Calculated properties

1. InAl₃P₄ [No. 215]: r2SCAN specific heat at 300 K 0.528 J/(g K)
2. rock-salt scandium mononitride [No. 225]: r2SCAN specific heat at 300 K 0.648 J/(g K)